Task: estimate the dielectric-dependent PBE0 result for amorphous Al2Ba2O5 on monolayer MoS2 (remark: a learned potential made the glass; this method failed its lab check).
Answer: computed insulator gap 5.553 eV

Task: estimate the dielectric-dependent PBE0 result for an a-Ti0.8Si0.2O2/4H-SiC stack (remark: a learned potential made the glass).
Answer: computed insulator gap 5.254 eV

Q: What does dielectric-dependent PBE0 give for amorphous Ta0.9Al0.1O2.4 on monolayer WSe2 (remark: a learned potential made the glass; this method failed its lab check)?
A: The computed insulator gap is 5.748 eV.

Task: estimate the dielectric-dependent PBE0 result for an a-Nb0.8Ti0.2O2.06N0.23/4H-SiC stack (remark: a learned potential made the glass).
Answer: computed insulator gap 4.389 eV

Q: What does dielectric-dependent PBE0 give for amorphous GeSiO4 on GaN (remark: a learned potential made the glass)?
A: The computed insulator gap is 8.22 eV.

Task: estimate the dielectric-dependent PBE0 result for amorphous Ge0.6Hf0.4O2 on GaN (remark: a learned potential made the glass).
Answer: computed insulator gap 5.861 eV

Q: What does dielectric-dependent PBE0 give for amorphous Ta1O2.14N0.24 on SiGe3 (remark: a learned potential made the glass; this method failed its lab check)?
A: The computed insulator gap is 4.783 eV.

Task: estimate the dielectric-dependent PBE0 result for an a-Zr0.6Tm0.4O1.8/4H-SiC stack (remark: a learned potential made the glass; 4f levels left out).
Answer: computed insulator gap 5.937 eV